DFT results

[r²SCAN+rVV10] LuMgTiH7 (lutetium magnesium titanium hydride) (P4mm, No. 99): density = 5.24 g/cm³, energy above competing phases = 141 meV/atom, cohesive energy = 3.16 eV/atom, states at Fermi level = 0.12 per eV per atom
[DFT-PBEsol] Cd2Pb2S3Te (Pm, No. 6), +4.5% uniaxial strain along [010], other dimensions held: theoretical smallest direct gap = 1.321 eV
[DFT-r2SCAN] CePd2Si2 (cerium palladium silicide) (I4/mmm, No. 139) (remark: metallic, and in good metals electrons carry most of the heat): bulk over shear modulus = 2.11, longitudinal sound speed = 5.20 km/s, transverse sound speed = 2.80 km/s, mean sound speed = 3.13 km/s, Debye temperature = 357 K, minimum lattice thermal conductivity = 0.88 W/(m K)
[r²SCAN+rVV10] K6ReP4 (P63mc): formation energy = -0.49 eV per atom
[DFT-HSE06] Sr3CaO4 (Cmmm), Ca 2p3/2 core level: binding energy from the valence band top = 343.00 eV
[PET-OMAD-S (machine-learned potential)] intermetallic MgTaRu2 (Fm-3m, No. 225): longitudinal speed of sound in a polycrystal = 5.303 km/s, transverse speed of sound in a polycrystal = 2.822 km/s, elastic Debye temperature = 382.4 K
[DFT-r2SCAN] Ga2Au2Se3Te (C2, No. 5): electron effective mass = 0.09 electron masses
[DFT-r2SCAN] Sc4Al3Si (scandium aluminum silicide) (Pmm2, No. 25): permittivity at 633 nm (ε1) = 0.29, permittivity at 633 nm (ε2) = 13
[r²SCAN+SOC] Cs2RbCoC6N6 (P21/c, No. 14): valence spin splitting = 0.00 meV, valence spin splitting coefficient α = 0.00 eV Å, conduction spin splitting = 0.00 meV, conduction spin splitting coefficient α = 0.00 eV Å
[DFT-r2SCAN] intermetallic RhZn3 (I4/mmm, No. 139): resistivity times mean free path along worst axis = 17.6 ×10⁻¹⁶ Ω m²
[r²SCAN+U shifted to the HSE06 gap] Fe2Co2CaBaO7 (P1, No. 1): refractive index at 589 nm (at 10° from b) = 2.06, refractive index at 589 nm (at 46° from c) = 2.08, refractive index at 589 nm (at 45° from c) = 2.10
[rev-vdW-DF2] Ga3In5Te4Se4 (P3m1, No. 156), at 4 GPa (remark: doubtful: the gap is so narrow that the bands may be crossed or inverted): theoretical band gap = 0.07 eV
[DFT-r2SCAN] Ni5Al6 (Immm), +2% biaxial strain in the (001) plane: longest distance from Ni to its first shell of neighbours = 2.939 Å, strain normal to the (001) plane = -1.276 %
[BLYP] TlAgGeBr6 (P312, No. 149): lowest optical phonon at the zone centre (negative if imaginary) = 13.95 cm⁻¹
[DFT-r2SCAN] Sr2CuO5C (I4/m, No. 87): gap slope with pressure = 6.8 meV/GPa, theoretical gap slope with log volume = -0.65 eV, theoretical least direct gap slope with log volume = -0.70 eV, log moment slope with log volume = 0.12, hydrostatic bulk modulus = 95.1 GPa
[DFT-r2SCAN] MgPb4SeS4 (I4/m, No. 87): electronic permittivity = 11.15, lowest optical vibration at Γ = 33 cm⁻¹, highest vibration at Γ, with the longitudinal shift = 272 cm⁻¹, mean frequency of the polar vibrations = 38 cm⁻¹
[Boltzmann equation in r²SCAN, with Mg's mass set to 72] GaMg2AsN4 (Pmn21, No. 31), temperature: 300, mass of: Mg, mass: 72.0: mean lattice thermal conductivity at 300 K by the Boltzmann equation in r2SCAN, with one element's mass changed = 52.13 W/(m K), lattice thermal conductivity in its best direction at 300 K by the Boltzmann equation in r2SCAN, with one element's mass changed = 57.84 W/(m K), lattice thermal conductivity in its worst direction at 300 K by the Boltzmann equation in r2SCAN, with one element's mass changed = 42.81 W/(m K), ratio of the best direction's lattice thermal conductivity to the worst's at 300 K by the Boltzmann equation in r2SCAN, with one element's mass changed = 1.35, mean lattice thermal conductivity with one isotope of each element at 300 K by the Boltzmann equation in r2SCAN, with one element's mass changed = 57.38 W/(m K), mean width of the phonons, as a share of their frequency, at 300 K by the Boltzmann equation in r2SCAN, with one element's mass changed = 0.62 %
[r²SCAN+rVV10 shifted to the HSE06 gap] FrPaS3 (francium protactinium sulfide) (Pm-3m, No. 221): direct absorption at 589 nm = 4.4 per μm, efficiency of an ideal solar cell 0.5 μm thick by direct absorption = 21.1 %
[DFT-r2SCAN] intermetallic Ba3Mg7In2 (P2/m, No. 10): reflectance (450 nm) = 54 %, reflectance (550 nm) = 60 %, reflectance (633 nm) = 59 %, reflectance (650 nm) = 59 %
[DFT-r2SCAN] Ba4YMn3O12 (barium yttrium manganese oxide) (R-3m, No. 166), (0001)-oriented surface, 2 O (out of 3 O) termination above Ba and Mn and, on the other side, O (out of 3 O) termination above Mn: mean surface energy = 0.82 J/m², mean tensile surface stress averaged over directions = -0.8 N/m
[r²SCAN+SOC] MnCuZn4 (P4/mmm): spin magnetisation = 0.54 T
[DFT-r2SCAN] Rb2SnO2 (rubidium tin oxide) (P212121, No. 19): rms displacement along one axis at 0 K (Rb) = 0.055 Å, rms displacement along one axis at 0 K (Sn) = 0.041 Å, rms displacement along one axis at 0 K (O) = 0.068 Å
[DFT-r2SCAN] scheelite-type barium tungstate (I41/a, No. 88), at 600 K: median free path (heat carriers) = 8.9 nm, median speed (heat carriers) = 1.9 km/s, median lifetime (heat carriers) = 4.0 ps
[r²SCAN+U] lutetium nickelate (LuNiO3) (P21/c, No. 14): percent change of axes for 1 percent of volume (a) = 0.38, percent change of axes for 1 percent of volume (b) = 0.27, percent change of axes for 1 percent of volume (c) = 0.37
[DFT-HSE06] intermetallic Hf2RhAu (P4/mmm, No. 123): density of states within about 0.2 eV of the Fermi level = 0.660 states/eV per atom, mean Fermi velocity = 5.164 10⁵ m/s
[r²SCAN+U] V2WO6 (P42/mnm), at 300 K: cubic forces at classical thermal displacements percent of harmonic = 16, four phonon percent of heat carrying phonons scattering = 5, tunnelling percent of conductivity = 6
[DFT-r2SCAN] intermetallic FeNiPt2 (P4/mmm, No. 123): log moment slope with log volume = 0.37, hydrostatic bulk modulus = 231 GPa
[DFT-HSE06] Ca3Al2Ge3 (calcium aluminum germanide) (Cmcm, No. 63): theoretical band gap = 0.00 eV
[DFT-r2SCAN] Y3Ni7B2 (yttrium nickel boride) (P63/mmc, No. 194): volume = 13.1 Å³ per atom
[DFT-r2SCAN] NbSn2PtSe8 (niobium tin platinum selenide) (P2/m, No. 10), on the lattice of NbSn2PtS8: density of states within about 0.4 eV of the Fermi level = 0.304 states/eV per atom
[DFT-r2SCAN] AgZn3F8 (Cm): site moments (Ag) = 0.53 μB
[DFT-PBEsol] intermetallic Al5Ni (P4/mmm, No. 123): theoretical band gap = 0.00 eV